orthorhombic Ag2Al3La2 in Cmcm was studied in DFT (r2SCAN), where its La 5d PDOS at EF (states/eV/La atom) equals 1.01, its La 4f PDOS at EF (states/eV/La atom) equals 0.080, its Ag 4d PDOS at EF (states/eV/Ag atom) equals 0.10 and its Al 3p PDOS at EF (states/eV/Al atom) equals 0.71.
tetragonal AuSnTi2 in P4/mmm was studied in DFT (r2SCAN), where its Ti 3d PDOS at EF (states/eV/Ti atom) equals 0.52, its Au 5d PDOS at EF (states/eV/Au atom) equals 0.076, its Sn 5s PDOS at EF (states/eV/Sn atom) equals 0.002 and its Sn 5p PDOS at EF (states/eV/Sn atom) equals 0.072.
Within DFT (r2SCAN), hexagonal AsMgRu in P-62m is found to have a Ru 4d PDOS at EF (states/eV/Ru atom) of 0.57, an As 4s PDOS at EF (states/eV/As atom) of 0.008 and an As 4p PDOS at EF (states/eV/As atom) of 0.29.
Within DFT (r2SCAN), tetragonal Ca2CoNPd in P4/mmm is found to have a Ca 3d PDOS at EF (states/eV/Ca atom) of 0.080, a Co 3d PDOS at EF (states/eV/Co atom) of 0.078, a Pd 4d PDOS at EF (states/eV/Pd atom) of 0.030 and a N 2p PDOS at EF (states/eV/N atom) of 0.015.
Within DFT (r2SCAN), orthorhombic Ca2CoN2Rh in Pmmm is found to have a Ca 3d PDOS at EF (states/eV/Ca atom) of 0.11, a Co 3d PDOS at EF (states/eV/Co atom) of 0.65, a Rh 4d PDOS at EF (states/eV/Rh atom) of 0.62 and a N 2p PDOS at EF (states/eV/N atom) of 0.14.
hexagonal CuNi in P63/mmc was studied in DFT (r2SCAN), where its Ni 3d PDOS at EF (states/eV/Ni atom) equals 0.86 and its Cu 3d PDOS at EF (states/eV/Cu atom) equals 0.11.
Y2PtZn in Amm2 was studied in DFT (r2SCAN), where its Y 4d PDOS at EF (states/eV/Y atom) equals 1.01, its Pt 5d PDOS at EF (states/eV/Pt atom) equals 0.11 and its Zn 3d PDOS at EF (states/eV/Zn atom) equals 0.009.
orthorhombic La2Zn3 in Fdd2 was studied in DFT (r2SCAN), where its La 5d PDOS at EF (states/eV/La atom) equals 1.59, its La 4f PDOS at EF (states/eV/La atom) equals 0.16 and its Zn 3d PDOS at EF (states/eV/Zn atom) equals 0.014.